CuSc2B6 in No. 55; r²SCAN; formation energy: -0.60 eV per atom
Cs3U2O10P in No. 15; r²SCAN; hole band mass in a direction inclined at 5° to [001]: 19 m_e; hole effective mass along the b axis: 26 m_e; hole effective mass mh* at 5° from the (100) normal: 36 m_e
BaLa2Co3O9 in Cm; r2SCAN+U; mean Bader basin volume V_Bader of Ba: 19.5 Å3; mean Bader basin volume V_Bader of La: 17.4 Å3; mean Bader basin volume V_Bader of Co: 7.1 Å3; mean Bader basin volume V_Bader of O: 11.2 Å3
Fe6Ga5 in C2/m; r²SCAN; computed electronic band gap: 0.00 eV
Ga8La2MgCa in No. 115, 2/2 SL; rev-vdW-DF2; average DOS within approximately ±0.4 eV of the Fermi level: 0.537 states/eV per atom
WIn6MgO12 in No. 2; r2SCAN+U; dE_g/dP: 30.5 meV/GPa; computed volume deformation potential of the band gap aV: -4.83 eV; computed slope of the minimum direct gap vs. ln(V/V0): -4.76 eV; normalized volume derivative of the magnetic moment, (V/M)(dM/dV): 0.09; inverse volume compressibility: 158 GPa
YAg2F6 in C2/m; r²SCAN; asymptotic Curie temperature: 326 K
HfBaTe3 in No. 167; MACE-MPA-0 (machine-learned potential); bulk elastic modulus: 46 GPa